DFT-r2SCAN predicts that Zn2(BO3)(OH) (P21) has a conventional cell volume of 188.0 Å³ and a number of atoms in the cell of 16. BEEF-vdW gives Pt5Au (P4/mmm) a volume of the conventional unit cell of 98.16 Å³, a number of formula units Z of 1 and a volume per atom of 16.36 Å³. DFT-r2SCAN gives Bi5Al2O12 (C2/m) a unit cell volume (Z = 2) of 500.5 Å³ and a volume per atom of 13.17 Å³. PBEsol+D3(BJ) gives Sb2Te3 (antimony telluride) (R-3m) a conventional cell volume (hexagonal axes) of 459.0 Å³ and a number of formula units Z of 3. DFT-r2SCAN predicts that Ca2GaAlO5 (Cmc21) has a unit cell volume of 402.8 Å³ and a number of formula units Z of 4. DFT-PBEsol predicts that Mg3Se2S (Cmc21) has a unit cell volume (Z = 4) of 596.8 Å³ and a volume per atom of 24.86 Å³. r2SCAN+rVV10 gives NaGeSbTe3 (P3m1) a volume of the conventional unit cell of 177.7 Å³ and a number of atoms in the cell of 6. DFT-r2SCAN gives SrPt2ZnAl (I-4m2) a unit cell volume (10 atoms) of 197.4 Å³. DFT-r2SCAN gives ZrNi15Sb4 (P4/mmm) a unit-cell volume of 252.6 Å³ and a number of atoms in the cell of 20. DFT-r2SCAN predicts that Sr3Au2Sn4 (C2/m) has a volume of the unit cell of 517.9 Å³, a number of atoms in the cell of 18 and a volume per atom of 28.77 Å³. SevenNet-0 (machine-learned potential) gives Sr4Sn3O10 (I4/mmm) a conventional cell volume of 493.4 Å³ and a number of atoms in the cell of 34. DFT-PBEsol gives ReNiP (F-43m) a unit cell volume of 162.6 Å³ and a number of atoms in the cell of 12. r2SCAN+SOC gives NbMoW2 (Imm2) a unit-cell volume of 260.4 Å³, a number of atoms in the cell of 16 and a volume per atom of 16.28 Å³. PET-OMat-S (machine-learned potential) gives ScAgSe2 (P-3m1) a unit-cell volume of 88.31 Å³ and a number of atoms in the cell of 4. DFT-PBEsol predicts that hexagonal close-packed lithium has a unit cell volume of 40.10 Å³ and a number of atoms in the cell of 2. CAM-B3LYP predicts that Li2CdThTe4 (P2/m) has a unit-cell volume of 240.1 Å³ and a number of formula units Z of 1. PET-MAD-S 1.6 (machine-learned potential) gives Al (aluminum) (Fm-3m) a unit cell volume (4 atoms) of 63.72 Å³ and a volume per atom of 15.93 Å³. DFT-r2SCAN gives Mg2VN3 (C2/m) a volume of the unit cell of 225.6 Å³ and a number of atoms in the cell of 24. DFT-r2SCAN gives SrCaSn2O6 (Fm-3m) a cell volume (40 atoms) of 527.0 Å³. r2SCAN+D3(BJ) gives zincblende mercury selenide a unit-cell volume (8 atoms) of 233.5 Å³. DFT (LDA) gives CuO (P63/mmc) (remark: doubtful: it relaxed to a cell whose proportions differ from the given one's by over 8%) a unit cell volume of 132.8 Å³ and a number of atoms in the cell of 12. SevenNet-0 (machine-learned potential) gives Au2Cu3Al5 (C2/m) a unit cell volume (Z = 2) of 309.2 Å³. r2SCAN+rVV10 predicts that SrTe (I-43m) has a volume of the conventional unit cell (Z = 8) of 537.3 Å³. DFT-r2SCAN gives HfNb2TaC4 (Pmm2) a unit cell volume of 91.89 Å³ and a number of formula units Z of 1.